First-principles data

When hexagonal close-packed Zn (under biaxial strain of -1.2% in the (0001) plane) is calculated with r2SCAN, the phonon-limited resistivity at 300 K is 5.2 μΩ cm. Experimentally, unstrained Zn (P63/mmc) has a resistivity of 6.1 μΩ cm (293 K, commercial zinc, about 0.1% Pb).
When Ag2WBr6 (C2/m, No. 12) is calculated with r2SCAN+rVV10, the density is 5.92 g/cm³, the energy above competing phases is 99 meV/atom, the cohesive energy is 3.03 eV/atom and the states at Fermi level is 0.40 per eV per atom.
When 2H-Ag (under 3 GPa) is calculated with PBEsol, the lowest optical phonon at the zone centre (negative if imaginary) is 72.45 cm⁻¹, the resistivity from phonons at 300 K (in the basal plane) is 1.842 μΩ cm, the resistivity from phonons at 300 K (along c) is 1.775 μΩ cm, the electron-phonon coupling constant λ is 0.136 and the electrons' mean free path at 300 K is 47.53 nm. When Ag (Fm-3m) at ambient pressure is measured, the resistivity is 1.59 μΩ cm (bulk), the resistivity is 1.6 μΩ cm (bulk) and the electron–phonon coupling constant is 0.13 (recommended thermodynamic lambda).
When InP (ε_[111] = -1%, uniaxial) is calculated with PBEsol, the lowest optical phonon at the zone centre (negative if imaginary) is 297.4 cm⁻¹.
We ran r2SCAN+rVV10 on K3Ag3Bi2 (R-3m, No. 166) and found that its density is 5.75 g/cm³, its energy above competing phases is 6 meV/atom and its cohesive energy is 2.48 eV/atom.
When Sb2O (Cmce) (at 6 GPa) is calculated with PET-OMat-S (machine-learned potential), the volume is 21.4 Å³/atom.
When orthorhombic perovskite BaHfS3 is calculated with HSE06, the calculated band gap is 2.06 eV.
When rhombohedral K2Sn2O3 (R-3m) is calculated with r2SCAN, the calculated least direct gap is 1.36 eV.